{"formula": "Ti2Pt9Al", "sg": "P4/mmm", "xc": "DFT-r2SCAN", "⟨q_Bader⟩(Ti) [e]": 1.70, "⟨q_Bader⟩(Pt) [e]": -0.61, "⟨q_Bader⟩(Al) [e]": 2.10}
{"formula": "C16H14N4NiO6S4", "sg": "P-1", "xc": "r2SCAN+rVV10", "⟨q_Bader⟩(Ni) [e]": 0.58, "⟨q_Bader⟩(C) [e]": 0.53, "⟨q_Bader⟩(O) [e]": -1.21, "⟨q_Bader⟩(N) [e]": -1.35, "⟨q_Bader⟩(H) [e]": 0.30, "⟨q_Bader⟩(S) [e]": -0.15}
{"formula": "Sr3ZnGe2O8", "sg": "P-3m1", "xc": "DFT-r2SCAN", "⟨q_Bader⟩(Sr) [e]": 1.64, "⟨q_Bader⟩(Zn) [e]": 1.43, "⟨q_Bader⟩(Ge) [e]": 2.40, "⟨q_Bader⟩(O) [e]": -1.39}
{"formula": "YZnAl2", "sg": "Cmcm", "xc": "DFT-r2SCAN", "⟨q_Bader⟩(Y) [e]": 1.54, "⟨q_Bader⟩(Al) [e]": 0.17}
{"formula": "Cs4BrCl3", "sg": "Cmmm", "xc": "r2SCAN+rVV10", "⟨q_Bader⟩(Cs) [e]": 0.85, "⟨q_Bader⟩(Br) [e]": -0.83, "⟨q_Bader⟩(Cl) [e]": -0.86}
{"formula": "K5AmO5", "sg": "C2/m", "xc": "DFT-r2SCAN", "⟨q_Bader⟩(K) [e]": 0.81, "⟨q_Bader⟩(Am) [e]": 2.34, "⟨q_Bader⟩(O) [e]": -1.27}
{"formula": "LaPtAl4", "sg": "Cmcm", "xc": "DFT-r2SCAN", "⟨q_Bader⟩(La) [e]": 1.26, "⟨q_Bader⟩(Pt) [e]": -4.22, "⟨q_Bader⟩(Al) [e]": 0.74}
{"formula": "Na2NpTeO7", "sg": "Ama2", "xc": "DFT-r2SCAN", "⟨q_Bader⟩(Na) [e]": 0.90, "⟨q_Bader⟩(Np) [e]": 2.89, "⟨q_Bader⟩(Te) [e]": 3.49, "⟨q_Bader⟩(O) [e]": -1.17}
{"formula": "Pt2Te4Cl", "sg": "R-3m", "xc": "r2SCAN+rVV10", "⟨q_Bader⟩(Pt) [e]": -0.50, "⟨q_Bader⟩(Te) [e]": 0.40, "⟨q_Bader⟩(Cl) [e]": -0.59}
{"formula": "Rb2CaPaS4", "sg": "P2/m", "xc": "r2SCAN+rVV10", "⟨q_Bader⟩(Rb) [e]": 0.80, "⟨q_Bader⟩(Ca) [e]": 1.52, "⟨q_Bader⟩(Pa) [e]": 2.24, "⟨q_Bader⟩(S) [e]": -1.34}
{"formula": "CuVP2S6", "sg": "P1", "xc": "r2SCAN+rVV10", "⟨q_Bader⟩(Cu) [e]": 0.56, "⟨q_Bader⟩(V) [e]": 1.52, "⟨q_Bader⟩(P) [e]": 1.19, "⟨q_Bader⟩(S) [e]": -0.74}
{"formula": "CaThCl6", "sg": "R-3", "xc": "r2SCAN+rVV10", "⟨q_Bader⟩(Ca) [e]": 1.62, "⟨q_Bader⟩(Th) [e]": 2.65, "⟨q_Bader⟩(Cl) [e]": -0.71}
{"formula": "digallium trisulfide (Ga2S3)", "sg": "Imm2", "xc": "DFT-r2SCAN", "⟨q_Bader⟩(Ga) [e]": 1.32, "⟨q_Bader⟩(S) [e]": -0.88}
{"formula": "AgBrCl2", "sg": "R-3m", "xc": "r2SCAN+rVV10", "⟨q_Bader⟩(Ag) [e]": 0.65, "⟨q_Bader⟩(Br) [e]": 0.16, "⟨q_Bader⟩(Cl) [e]": -0.41}
{"formula": "CsAlP2S7", "sg": "C2", "xc": "r2SCAN+rVV10", "⟨q_Bader⟩(Cs) [e]": 0.85, "⟨q_Bader⟩(Al) [e]": 2.37, "⟨q_Bader⟩(P) [e]": 1.60, "⟨q_Bader⟩(S) [e]": -0.92}
{"formula": "La2MgAu3Al4", "sg": "P-4m2", "xc": "DFT-r2SCAN", "⟨q_Bader⟩(La) [e]": 1.53, "⟨q_Bader⟩(Mg) [e]": 1.45, "⟨q_Bader⟩(Au) [e]": -2.77, "⟨q_Bader⟩(Al) [e]": 0.95}
{"formula": "cubic Laves phase HoRh2", "xc": "DFT-r2SCAN", "⟨q_Bader⟩(Ho) [e]": 1.55, "⟨q_Bader⟩(Rh) [e]": -0.78}
{"formula": "Ta3V8Mo", "sg": "P3m1", "xc": "DFT-r2SCAN", "⟨q_Bader⟩(Ta) [e]": 0.28, "⟨q_Bader⟩(V) [e]": -0.04, "⟨q_Bader⟩(Mo) [e]": -0.49}
{"formula": "CsIn7S9", "sg": "Pmmn", "xc": "r2SCAN+rVV10", "⟨q_Bader⟩(Cs) [e]": 0.84, "⟨q_Bader⟩(In) [e]": 1.15, "⟨q_Bader⟩(S) [e]": -0.99}
{"formula": "C14H15ClN2", "sg": "P21", "xc": "r2SCAN+rVV10", "⟨q_Bader⟩(C) [e]": 0.14, "⟨q_Bader⟩(H) [e]": 0.05, "⟨q_Bader⟩(N) [e]": -1.24, "⟨q_Bader⟩(Cl) [e]": -0.28}
{"formula": "KY(TeO3)2", "sg": "Pnma", "xc": "DFT-r2SCAN", "⟨q_Bader⟩(K) [e]": 0.88, "⟨q_Bader⟩(Y) [e]": 2.31, "⟨q_Bader⟩(Te) [e]": 2.29, "⟨q_Bader⟩(O) [e]": -1.29}
{"formula": "CrNi2Pt3", "sg": "Cmmm", "xc": "DFT-r2SCAN", "⟨q_Bader⟩(Cr) [e]": 1.09, "⟨q_Bader⟩(Ni) [e]": 0.36, "⟨q_Bader⟩(Pt) [e]": -0.60}
{"formula": "BaCa8", "sg": "I4/mmm", "xc": "DFT-r2SCAN", "⟨q_Bader⟩(Ba) [e]": 0.59}
{"formula": "NdCrOS2", "sg": "C2/m", "xc": "DFT-r2SCAN", "⟨q_Bader⟩(Nd) [e]": 2.09, "⟨q_Bader⟩(Cr) [e]": 1.49, "⟨q_Bader⟩(O) [e]": -1.34, "⟨q_Bader⟩(S) [e]": -1.12}
{"formula": "Nb3V8Al", "sg": "P3m1", "xc": "DFT-r2SCAN", "⟨q_Bader⟩(Nb) [e]": 0.36, "⟨q_Bader⟩(V) [e]": -0.15, "⟨q_Bader⟩(Al) [e]": 0.08}
{"formula": "MnPtZn2", "sg": "I4/mmm", "xc": "DFT-r2SCAN", "⟨q_Bader⟩(Mn) [e]": 0.80, "⟨q_Bader⟩(Pt) [e]": -1.30, "⟨q_Bader⟩(Zn) [e]": 0.25}
{"formula": "C21H14N2OS", "sg": "P-1", "xc": "r2SCAN+rVV10", "⟨q_Bader⟩(C) [e]": 0.11, "⟨q_Bader⟩(H) [e]": 0.07, "⟨q_Bader⟩(O) [e]": -1.24, "⟨q_Bader⟩(N) [e]": -1.27, "⟨q_Bader⟩(S) [e]": 0.36}
{"formula": "Al2Np2O5", "sg": "P4/mmm", "xc": "r2SCAN+U", "⟨q_Bader⟩(Al) [e]": 2.10, "⟨q_Bader⟩(Np) [e]": 1.93, "⟨q_Bader⟩(O) [e]": -1.61}
{"formula": "BaPd4As3", "sg": "P4/mmm", "xc": "DFT-r2SCAN", "⟨q_Bader⟩(Ba) [e]": 1.36, "⟨q_Bader⟩(Pd) [e]": -0.15, "⟨q_Bader⟩(As) [e]": -0.26}
{"formula": "ScAlB3", "sg": "Cmcm", "xc": "DFT-r2SCAN", "⟨q_Bader⟩(Sc) [e]": 1.54, "⟨q_Bader⟩(Al) [e]": 2.18, "⟨q_Bader⟩(B) [e]": -1.24}
{"formula": "Ba3Zn5", "sg": "P63/mmc", "xc": "DFT-r2SCAN", "⟨q_Bader⟩(Ba) [e]": 1.06, "⟨q_Bader⟩(Zn) [e]": -0.63}
{"formula": "BiSb2", "sg": "C2/m", "xc": "r2SCAN+rVV10", "⟨q_Bader⟩(Bi) [e]": 0.09, "⟨q_Bader⟩(Sb) [e]": -0.04}